First-principles data

crystal  symmetry  system  method  remark  result
Ca9Hg11O20  P-1, No. 2  -  r2SCAN0  -  calculated VBM–CBM gap 4.9 eV
Zn2GeSiAs4  I-4, No. 82  at 600 kelvin  r²SCAN  -  Λ_median of heat-carrying phonons 110 nm; v_median of heat-carrying phonons 2.6 km s⁻¹; thermal-conductivity-weighted median phonon lifetime 32 ps
CaZnGe2N4  I-4, No. 82  -  r²SCAN  -  pressure coefficient of the band gap dE_g/dP 36.4 meV/GPa; calculated band gap volume deformation potential -4.79 eV; calculated hydrostatic deformation potential of the lowest direct gap (dE/d ln V) -3.29 eV; bulk modulus −V(∂P/∂V) 131 GPa
Co7NiSi16  Fm-3m, No. 225  -  r²SCAN  -  cobalt phonon band centre 252 1/cm; nickel phonon band centre 232 1/cm; silicon phonon band centre 319 1/cm
Zr3Ti4Al13  P4/mmm, No. 123  -  r²SCAN  -  E_f -0.5 eV/atom
Y7ScO12  C2/c, No. 15  p-type conduction  HSE06 + spin-orbit coupling  The holes are so heavy that they may hop rather than move in bands, which the calculation assumes  thermoelectric power (TEP) at 300 K with doping of 1e+18 per cubic centimetre 761 μV/K; thermoelectric power (TEP) at 300 K with doping of 1e+19 per cubic centimetre 563 μV/K; thermoelectric power (TEP) at 300 K with doping of 1e+20 per cubic centimetre 364 μV/K; thermoelectric power (TEP) at 300 K with doping of 1e+21 per cubic centimetre 167 μV/K
melt-quenched amorphous SiN:H (48 at.% Si, 23 at.% N and 29 at.% H, 2.464 g/cm3)  -  -  r2SCAN+rVV10  a learned potential made the glass; this method failed its lab check; its conductivities tend to be low  κ_AF(600 K) 0.897 W m⁻¹ K⁻¹
HfSnSi2O7  C2  Sn vacancy  r2SCAN with HSE06 band edges  further charges may be stable  unpaired electron count at charge +2 0.00; unpaired electron count at charge -1 1; unpaired electron count at charge -2 0.00